MgPbMo2O8 (space group I-4); DFT-PBEsol; mh* (harmonic average over directions) 1.741 m_0
Cr3W3Ge2 (space group R32); DFT-PBEsol; DOS within ~0.2 eV of EF 0.644 states/eV per atom
Sr2NiP (space group Amm2); DFT-PBEsol; Poisson's ratio (Voigt–Reuss–Hill average) 0.276; longitudinal wave velocity of the polycrystalline aggregate 3.997 km s⁻¹; polycrystalline transverse sound velocity 2.225 km s⁻¹; Debye characteristic temperature from elastic data 254.2 K
AgNO3 (space group R3m); DFT-r2SCAN; effective mass of electrons 0.96 m_0
Tl2WOF5 (space group I4mm); r²SCAN+U+rVV10; E_above_hull 7 meV/atom; ρ_calc 7.41 g/cc
GaAl2P3 (space group P31m); DD-r²SCANH; theoretical band gap Eg 2.6 eV
Ba3YRhO6 (space group R-3c); DFT-r2SCAN; shear elastic modulus 54.5 GPa; modulus of elasticity 140 GPa; Poisson's ratio σ 0.29; ρ_calc 6.57 g/cc; bulk modulus (K) 109 GPa; universal anisotropic index 0.25
KTb2CuS4 (space group Cmcm), T = 300 K; DFT-r2SCAN; phonon frequency below which 50% of the heat is carried 46 1/cm; phonon frequency below which 90% of the heat is carried 92 1/cm